Calculations on IrSn2 [Fm-3m] with r2SCAN meta-GGA yield an electron–phonon mass-enhancement parameter λ of 0.48, a share of the total EPC constant due to the three lowest-frequency phonon branches of 50 %, a critical temperature for superconductivity of 0.64 K, a superconducting critical temperature Tc (anisotropic calculation) of 0.67 K, a Tc^McMillan of 0.75 K and an Allen–Dynes Tc of 0.76 K. Experiment gives it a superconducting temperature of 0.78 K.
With r2SCAN + SOC, we obtain for holes in Ag2BeGeO4 [I-4] (remark: The undoped crystal's own electrons and holes change the coefficient by 10 μV/K or more up to 10¹⁹ per cm³ at 900 K, and the second set's often at heavier doping and lower temperature too. Those values, of which some even have their sign reversed, hang on the gap, and on giving electrons and holes the same relaxation time. r2SCAN usually makes a gap too narrow. HSE06 gives these bands a gap of 2.16 eV) a highest power factor normalised by the relaxation time at 300 K of 26 ×10¹⁰ W/(m K² s), a highest power factor normalised by the relaxation time at 600 K of 33 ×10¹⁰ W/(m K² s) and a highest power factor normalised by the relaxation time at 900 K of 31 ×10¹⁰ W/(m K² s).
Calculations on BiAuO2 [P21/m, monoclinic] with r2SCAN meta-GGA yield a calculated volume deformation potential of the band gap aV of 3.20 eV and a calculated direct-gap volume deformation potential aV of 3.89 eV.
With r2SCAN + SOC, we obtain for electrons in the conduction band of GaAlP2 [R3m, rhombohedral] a peak τ-scaled power factor σS²/τ at 600 K under the constraint abs(S) ≥ 100 μV K⁻¹ of 40 ×10¹⁰ W/(m K² s).